formula, symmetry, case, functional, remark, result
Ba2CaBi2, "Ibam, No. 72", -, r²SCAN+rVV10, -, hole effective mass along the b axis 0.23 m_e; effective hole mass along the crystallographic c axis 0.29 m_e; effective mass of holes in the a direction 2.2 m_e
Co3Mo8N12, "P-31m, No. 162", "double counting: fixed, bands: r2scan, kelvin: 600", r²SCAN+DMFT at 600 K with a fixed double counting, -, "DMFT magnetic-ion character of the band-edge states (lesser of the two edge values, 0 if there is no gap or a broad band defines it) 0.00 %"
AgZn2GaO4, "I-42m, No. 121", "F_{O} center, in equilibrium with the phases into which the crystal would decompose", r²SCAN with HSE06 band edges, -, formation energy in the +1 charge state with the Fermi level at the valence band maximum -0.34 eV; formation energy in the 0 charge state with the Fermi level at the valence band maximum 1.28 eV
zirconium monosulfide (ZrS), "P4/nmm, No. 129", -, LDA, -, D(E) averaged from about 0.2 eV below to about 0.2 eV above EF 0.646 states/eV per atom; average Fermi velocity 5.086 10⁵ m/s
Hf6ON, R-3, -, r²SCAN, -, F_vib including zero-point energy at 50 K 39 meV atom⁻¹; F_vib including zero-point energy at 100 K 35 meV atom⁻¹; F_vib including zero-point energy at 200 K 17 meV atom⁻¹; F_vib including zero-point energy at 298 K -11 meV atom⁻¹; F_vib including zero-point energy at 600 K -137 meV atom⁻¹; F_vib including zero-point energy at 1000 K -364 meV atom⁻¹
CuNi2CrO6, "P1, No. 1", -, r²SCAN+U, -, ΔHf -1.32 eV per atom
Cu10Hg3Zn2Ge5S20, C2, -, HSE, -, calculated band gap with SOC 1.30 eV
Cu3ZnSn2O6, P4mm, -, r²SCAN+rVV10, -, unit cell dimension a 3.819 angstrom; lattice parameter c 11.77 angstrom; mass density 5.702 g/cm3; avg. NN distance rNN 1.990 angstrom; Zn–neighbour distance averaged over the 8 closest atoms 2.389 angstrom
C5H3Cl2HgI2N, "C2/c, No. 15", -, r²SCAN+rVV10, -, hole effective mass along the b axis 0.41 m_e
GaCl3, P-1, -, rev-vdW-DF2, -, median optical transition energy 8.829 eV
TaNb2SiGe, "Cmmm, No. 65", 2 + 2 superlattice, r²SCAN, -, Ge–neighbour distance averaged over the 9 closest atoms 2.681 angstrom
Cd2SeS, P3m1, -, HSEsol, -, high-frequency relative permittivity 5.67; lowest zone-center optical phonon frequency 40 1/cm; ω_max(Γ) with LO–TO splitting 298 1/cm
Ca5Al2Sb6, "Pbam, No. 55", (041) surface, r²SCAN+rVV10, -, E_vac − EF 4.24 eV
inverse Heusler Mn2NiGa, "F-43m, No. 216", -, HSE, -, lowest zone-center optical phonon frequency (negative if imaginary) 139.1 1/cm
CoPtPdCu, "P4mm, No. 99", "Ni_{Co} center, 1 in 8", r²SCAN, doubtful, total spin magnetic moment of the cell 20.39 μ_B
Ta2TiSi3C6, "P3m1, No. 156", +1% biaxial strain in the (11-20) plane, PBEsol+DMFT, -, largest paramagnetic-state d-shell local moment at long times 0.077 μ_B; highest instantaneous on-site magnetic moment of the d electrons 1.464 μ_B; quasiparticle mass enhancement 1/Z 1.023
MgSnAsP, "I212121, No. 24", -, Boltzmann equation in r²SCAN, -, "ratio of coherence conductivity κc to total lattice thermal conductivity κL at 300 K (BTE with the r2SCAN functional) 1.00 %; max-to-min anisotropy ratio of the phonon thermal conductivity at 300 K from r²SCAN BTE calculations 1.08; smallest principal value of the lattice thermal conductivity tensor at 300 K from the Boltzmann transport equation with r²SCAN 12.85 W/m·K; r2SCAN Boltzmann-equation mean phonon linewidth relative to frequency at 300 K 0.80 %; average κL at 300 K (BTE, r2SCAN) 13.38 W/m·K"
RbTlPb2I6, "R3, No. 146", -, r²SCAN+rVV10, -, volume per atom 46.1 A^3/atom
Fr2PtH2, "I4/mmm, No. 139", "(100) surface, 4.4 Å film", GGA-PBEsol, -, surface ionization potential (IP) 2.55 eV
BaCdBi2, "I4/mmm, No. 139", (102) surface, r²SCAN+rVV10, -, surface energy γ 0.61 J/m2
K2CaCdSb2, "P-4m2, No. 115", "+2.4% uniaxial strain along [100], other dimensions held", r²SCAN, without LO-TO splitting, highest phonon wavenumber at q = 0 (without LO–TO splitting) 206 1/cm
NdMn6Sn6, Immm, -, r²SCAN, -, tin 5p occupation number per atom 3.0; EF-referenced center of mass of the occupied Sn 5p partial DOS -3.19 eV
"ZnS0.1875Se0.8125/Ge interface, (110) orientation, at the in-plane lattice constant of GaAs", -, -, HSE06+SOC, this method failed a lab check: barrier for electrons, conduction band offset Ec(Ge) − Ec(ZnS0.1875Se0.8125) -0.026 eV
C13H13ClN2O3, "P21, No. 4", -, r²SCAN+rVV10, -, average electron effective mass 4.20 m_e